* Fe₄Ni₃ (P1̄, No. 2): r2SCAN energy above hull 29 meV/atom, cohesive energy 4.72 eV/atom, states at Fermi level 0.69 per eV per atom, unenhanced Sommerfeld coefficient 11.34 mJ/(mol K²), density 8.39 g/cm³